[HSE06] As1 Ge1 N3 in No. 4: 300 K lattice thermal conductivity (LTC) along a from the Peierls–Boltzmann equation using HSE06 = 47.14 W/(m·K), phononic thermal conductivity κ_ph parallel to the crystallographic b axis at 300 K from the BTE at the HSE06 level = 50.26 W/(m·K), lattice thermal conductivity along the c axis at 300 K (BTE, HSE06) = 43.73 W/(m·K), Λ at κ_cum/κ_L = 0.5 (HSE06 phonon BTE, 300 K) = 225.7 nm, mean lattice contribution to the thermal conductivity at 300 K with all elements monoisotopic (Boltzmann equation, HSE06) = 47.83 W/(m·K), τ_4ph⁻¹/τ_tot⁻¹ for heat-carrying phonons at T = 300 K (HSE06, Boltzmann equation) = 6.4 %